Calculated properties

r2SCAN meta-GGA gives Zn₃CdO₄ (No. 156) (at 300 K) a lattice thermal conductivity of 13 W m⁻¹ K⁻¹, an isotopically pure lattice thermal conductivity of 14 W m⁻¹ K⁻¹, a lattice contribution to the thermal conductivity with 100 nm grains of 8.6 W m⁻¹ K⁻¹, a lattice thermal diffusivity of 4.8 mm²/s, an isochoric volumetric heat capacity of 2.64 MJ/(m³ K) and a heat-capacity-weighted phonon–phonon linewidth in per cent of frequency of 1.3.
HSE06 hybrid DFT predicts that a lead dopant on a hafnium site (Pb_Hf) in a-HfSiO₄ (mean over sites) (remark: this method missed its lab check; a learned potential made the glass) has a -2 → -1 charge transition level above the valence band top, atoms fixed in the relaxed structure of charge state -2 of 0.93 eV and an E_CBM − ε_vert(-2→-1) of 5.01 eV.
r2SCAN meta-GGA predicts that Nb2RuB2 (Immm) has a magnetization of 0.045 T and a spin polarisation at the Fermi level of 6 %.
r2SCAN meta-GGA predicts that MgHf3N (Cmcm) has a shortest Hf–N bond length of 2.20 angstrom and a shortest Mg–Hf bond length of 2.95 angstrom.
r2SCAN meta-GGA predicts that RhY₂Si (No. 38) has a mean Y Bader volume of 16.5 Å3, a mean Rh Bader volume of 28.8 Å3 and a mean Si Bader volume of 25.8 Å3.
r2SCAN shifted to the HSE06 gap+SOC gives BiYOS₂ (No. 129) an ordinary index n_o at 589 nm (E ⊥ c) of 4.72 and an index of refraction for c-polarized light (589 nm) of 3.14.
HSE06 hybrid DFT gives Zn₄BeSTe₄ (No. 82) a theoretical band gap E_g of 2.72 eV.
r2SCAN+U predicts that Np₃NaRb₄O₁₂ (No. 139) has a theoretical fundamental gap including spin–orbit effects of 1.02 eV.
r2SCAN+rVV10 gives ReCs₄O₅ (No. 79) a local magnetic moment on Re of 0.33 Bohr magnetons.
r2SCAN+U predicts that Ti₅Fe₁₁O₂₄ (No. 1) has a net spin moment of 0.50 μ_B/atom.
r2SCAN+rVV10 gives TbErI6 (C2) an E_form of -1.61 eV per atom.
DFT (PBEsol) gives Al₃Co₂ (No. 139) a resistivity ρ at 300 K of 22.0 μΩ·cm.
r2SCAN+rVV10 predicts that Fe₂BaSe₃ (No. 6) has an rms atomic displacement of barium per Cartesian direction at 298 K of 0.147 angstrom, an rms atomic displacement of iron per Cartesian direction at 298 K of 0.108 angstrom and an rms atomic displacement of selenium per Cartesian direction at 298 K of 0.131 angstrom.
r2SCAN+rVV10 and r2SCAN gives AlInS₃ (No. 36) a stiffness matrix element C11 of 112 GPa, a stiffness matrix element C12 of 22.7 GPa, a stiffness matrix element C13 of 48.0 GPa, a stiffness matrix element C22 of 45.6 GPa, a stiffness matrix element C23 of 11.8 GPa and a stiffness matrix element C33 of 172 GPa.
PBE0 predicts that a nitrogen dopant on an oxygen site (N_O) in zircon (ZrSiO₄) (remark: the host may rearrange around N_O(+4)) has a metastable (4+/3+) CTL above the VBM of 1.79 eV.
r2SCAN meta-GGA predicts that the Ta₂ZrC₃ (001) surface (No. 71) (terminated by half a layer of ZrC, with TaC beneath) has a surface energy γ of 2.45 J/m².
r2SCAN meta-GGA predicts that RhAgGeS₄ (No. 74) has an rms atomic displacement of silver per Cartesian direction at 298 K of 0.107 angstrom, an rms atomic displacement of rhodium per Cartesian direction at 298 K of 0.065 angstrom, an rms atomic displacement of germanium per Cartesian direction at 298 K of 0.083 angstrom and an rms atomic displacement of sulfur per Cartesian direction at 298 K of 0.078 angstrom.
r2SCAN meta-GGA gives SnLa₂O₂S₃ (No. 62) an rms displacement of La along the a axis at 298 K of 0.074 angstrom, a r.m.s. amplitude of vibration of lanthanum parallel to the b axis at 298 K of 0.086 angstrom, a La c-axis RMS displacement at 298 K of 0.073 angstrom, an rms displacement of Sn along the a axis at 298 K of 0.096 angstrom, a r.m.s. amplitude of vibration of tin parallel to the b axis at 298 K of 0.082 angstrom and a Sn c-axis RMS displacement at 298 K of 0.104 angstrom.
r2SCAN meta-GGA gives Rh₂ScAc₃O₉ (No. 164) a theoretical smallest valence-to-conduction band separation at the same k-point of 1.43 eV and a theoretical fundamental gap including spin–orbit effects of 1.41 eV.
r2SCAN+U gives Pt₂CuAg₂O₆ (No. 12) an electric field gradient V_zz at Ag of -18.1 ×10²¹ V/m², an Ag quadrupolar asymmetry parameter η_Q of 0.00, an electric field gradient V_zz at Cu of 23.8 ×10²¹ V/m², a Cu quadrupolar asymmetry parameter η_Q of 0.12, an abs(C_Q) for Cu of 126 MHz and a highest-frequency Cu NQR line of 63.4 MHz.
r2SCAN+SOC gives hole transport in Cs₃BAs₂ (No. 15) a peak thermoelectric power factor per relaxation time at 300 K of 7.3 ×10¹⁰ W/(m K² s), a peak thermoelectric power factor per relaxation time at 600 K of 8.3 ×10¹⁰ W/(m K² s) and a peak thermoelectric power factor per relaxation time at 900 K of 9.5 ×10¹⁰ W/(m K² s).
r2SCAN shifted to the HSE06 gap gives Cs₂IF₇ (No. 15) a long-wavelength index of refraction of 1.65, a high-frequency dielectric constant of 2.71, an index of refraction n for 589 nm light of 1.67, a long-wavelength birefringence of 0.043, a Δn at 589 nm of 0.040 and an Abbe number V_d of 33.
r2SCAN meta-GGA gives Bi₂CrZr₆ (No. 189) a net spin moment of 0.31 μ_B/atom.
r2SCAN+rVV10 predicts that HfLa₃K₃S₈ (No. 166) has an E_hull of 32 meV per atom, an atomization energy per atom of 5.23 eV per atom, a density ρ of 3.68 g/cm³ and a formation enthalpy with spin-orbit coupling of -2.109 eV per atom.